Calculated properties

- ZrTiSi (zirconium titanium silicide) (#139): PBEsol+DMFT Sommerfeld parameter γ 8.259 mJ/(mol K²)
- TiSnS3Se (Pm): PBEsol+DMFT Sommerfeld parameter γ 3.168 mJ/(mol K²)
- V2MoO6 (P-31m), +1.2% biaxial strain in the (0001) plane: PBEsol+DMFT Sommerfeld parameter γ 121.14 mJ/(mol K²)
- Mo (Im-3m): PBEsol+DMFT Sommerfeld parameter γ 1.500 mJ/(mol K²) [experimental value: Sommerfeld coefficient 1.83 mJ/(mol K²)]
- Ni6SnTe2 (nickel tin telluride) (#107), (1 0 0) face, 3.7 Å film: PBEsol+DMFT Sommerfeld parameter γ 40.392 mJ/(mol K²)
- NbAuIn (P63/mmc): PBEsol+DMFT Sommerfeld parameter γ 11.172 mJ/(mol K²)
- VSi (vanadium silicide) (#62): PBEsol+DMFT Sommerfeld parameter γ 5.814 mJ/(mol K²)
- intermetallic Ca2RhPt3 (#166), +6.75% shear strain between [1-100] and [0001]: PBEsol+DMFT Sommerfeld parameter γ 5.292 mJ/(mol K²)
- intermetallic MgRh2In (#123): PBEsol+DMFT Sommerfeld parameter γ 3.808 mJ/(mol K²)
- intermetallic WCo4Al3 (#139): PBEsol+DMFT Sommerfeld parameter γ 47.688 mJ/(mol K²)
- intermetallic Y3RuZn2 (#123): PBEsol+DMFT Sommerfeld parameter γ 12.006 mJ/(mol K²)
- intermetallic V7Rh (#139), (1 0 0) face, 6.3 Å film: PBEsol+DMFT Sommerfeld parameter γ 34.448 mJ/(mol K²)